Simulation summary

| Compound | Symmetry | Method | Result |
|---|---|---|---|
| RbCdAsF6 | P312 | r2SCAN shifted to the HSE06 gap | refractive index at 589 nm (across c) 1.57; refractive index at 589 nm (along c) 1.53 |
| triclinic MnCrV₄O₁₂ | P1, no. 1 | r2SCAN+U shifted to the HSE06 gap | refractive index at 589 nm (at 35° from b) 2.23; refractive index at 589 nm (at 37° from a) 2.34; refractive index at 589 nm (at 19° from c) 2.57 |
| BaHf2O5 | C2/m | r2SCAN shifted to the HSE06 gap | refractive index at 589 nm (at 4° from a) 1.97; refractive index at 589 nm (along b) 1.97; refractive index at 589 nm (nearly perpendicular to the ab plane) 1.99 |
| monoclinic Na₂CuMnF₈ | C2/m, no. 12 | r2SCAN+U shifted to the HSE06 gap | refractive index at 589 nm (at 3° from a) 1.47; refractive index at 589 nm (along b) 1.53; refractive index at 589 nm (nearly perpendicular to the ab plane) 1.57 |